First-principles data

Q: What does PBEsol on HSE06 bands + spin-orbit coupling give for B3N2As in I-4m2 (under biaxial strain of -1.6% in the (001) plane)?
A: The electron mobility averaged over all directions at room temperature is 518.9 cm² V⁻¹ s⁻¹, the mean mobility of electrons parallel to the strained plane at room temperature is 458.6 cm² V⁻¹ s⁻¹, the out-of-plane electron mobility at room temperature under in-plane strain is 639.2 cm² V⁻¹ s⁻¹, the one-third of the trace of the hole mobility tensor at room temperature is 99.61 cm² V⁻¹ s⁻¹, the μ_p (∥ strained plane, avg., 300 K) is 147.5 cm² V⁻¹ s⁻¹ and the μ_h,⊥ (⊥ to strained plane, T = 300 K) is 3.736 cm² V⁻¹ s⁻¹.